InOsO4 (space group P-421m) was studied in HSE06 hybrid DFT, where its mean altermagnetic spin-splitting energy calculated with the HSE06 hybrid functional equals 0.056 eV.